Simulation summary

Crystal  Space group  Theory  Result
MgCd2ZnTe4  Cm  MACE-MPA-0+D3(BJ) (machine-learned potential)  cell volume V 528.3 Å³; number of atoms in the cell 16
monoclinic BiY2O5  No. 14  r2SCAN+rVV10  cell volume V 915.8 Å³; number of formula units Z 8
orthorhombic NbPb2ScO6  No. 38  DFT-r2SCAN  cell volume V (Z = 2) 280.0 Å³
monoclinic SnHgAu2SSe3  No. 8  DFT-PBEsol  cell volume V (16 atoms) 412.5 Å³